DFT results

| Crystal | Space group | Functional | Result |
|---|---|---|---|
| NbZrS₂Te₂ | #8 | HSE06+D3(BJ) | cell volume 272.6 Å³; number of formula units Z 2; volume per atom 22.71 Å³ |
| calcium antimonide (CaSb) | #194 | r2SCAN | cell volume 129.7 Å³; number of formula units Z 2; volume per atom 32.43 Å³ |
| intermetallic MoAg | #51 | mBEEF | cell volume 63.94 Å³; number of formula units Z 2 |
| TiSeS₄ | #10 | r²SCAN+D3(BJ) | cell volume (Z = 1) 121.4 Å³ |